{"formula": "TiIr2Al8", "sg": "Immm, #71", "xc": "r2SCAN", "imaginary part of the interband dielectric function at 3 eV": 18, "imaginary part of the interband dielectric function at 5 eV": 13}
{"formula": "Sr3Zn2Bi4", "sg": "C2/m, #12", "xc": "r2SCAN+rVV10", "imaginary part of the interband dielectric function at 3 eV": 16, "imaginary part of the interband dielectric function at 5 eV": 6.9}
{"formula": "Mg4PdSn", "sg": "C2/c", "xc": "r2SCAN", "imaginary part of the interband dielectric function at 3 eV": 11, "imaginary part of the interband dielectric function at 5 eV": 2.8}
{"formula": "TiNiIrZn", "sg": "I-4m2, #119", "xc": "r2SCAN", "imaginary part of the interband dielectric function at 0.5 eV": 26, "imaginary part of the interband dielectric function at 0.75 eV": 30, "imaginary part of the interband dielectric function at 1 eV": 23, "imaginary part of the interband dielectric function at 1.25 eV": 25, "imaginary part of the interband dielectric function at 1.5 eV": 25, "imaginary part of the interband dielectric function at 2 eV": 26}
{"formula": "Ca2RuGa", "sg": "R3m, #160", "xc": "r2SCAN+rVV10", "imaginary part of the interband dielectric function at 0.5 eV": 45, "imaginary part of the interband dielectric function at 0.75 eV": 27, "imaginary part of the interband dielectric function at 1 eV": 16, "imaginary part of the interband dielectric function at 1.25 eV": 14, "imaginary part of the interband dielectric function at 1.5 eV": 24, "imaginary part of the interband dielectric function at 2 eV": 17}
{"formula": "Ti3SiN", "sg": "Cmcm, #63", "xc": "r2SCAN", "imaginary part of the interband dielectric function at 0.5 eV": 56, "imaginary part of the interband dielectric function at 0.75 eV": 35, "imaginary part of the interband dielectric function at 1 eV": 31, "imaginary part of the interband dielectric function at 1.25 eV": 26, "imaginary part of the interband dielectric function at 1.5 eV": 24, "imaginary part of the interband dielectric function at 2 eV": 17}
{"formula": "MgAu2Al", "sg": "P6_3/mmc, #194", "xc": "r2SCAN", "imaginary part of the interband dielectric function at 3 eV": 7.5, "imaginary part of the interband dielectric function at 5 eV": 4.0}
{"formula": "PdIn2", "sg": "Fddd, #70", "xc": "r2SCAN", "imaginary part of the interband dielectric function at 3 eV": 12, "imaginary part of the interband dielectric function at 5 eV": 5.4}
{"formula": "LaCu11Ga", "sg": "C2/m, #12", "xc": "r2SCAN", "imaginary part of the interband dielectric function at 3 eV": 12, "imaginary part of the interband dielectric function at 5 eV": 5.9}
{"formula": "ScZr2InN", "sg": "P4/mmm, #123", "xc": "r2SCAN", "imaginary part of the interband dielectric function at 3 eV": 18, "imaginary part of the interband dielectric function at 5 eV": 6.7}
{"formula": "Mg3Pd12Au", "sg": "P4/mmm, #123", "xc": "r2SCAN", "imaginary part of the interband dielectric function at 0.5 eV": 107, "imaginary part of the interband dielectric function at 0.75 eV": 55, "imaginary part of the interband dielectric function at 1 eV": 32, "imaginary part of the interband dielectric function at 1.25 eV": 25, "imaginary part of the interband dielectric function at 1.5 eV": 20, "imaginary part of the interband dielectric function at 2 eV": 15}
{"formula": "Cs2NaCaF6", "sg": "Fm-3m, #225", "xc": "r2SCAN", "imaginary part of the interband dielectric function at 3 eV": 0.00, "imaginary part of the interband dielectric function at 5 eV": 0.00}